We ran r²SCAN on La10Ag8LiZn (space group I4/mmm) and found that its unit-cell volume is 1110 Å³ and its number of formula units Z is 2.
When RbK3SeSO6 (space group P3m1) is calculated with r2SCAN+D3(BJ), the unit-cell volume (Z = 1) is 226.3 Å³ and the volume per atom is 18.86 Å³.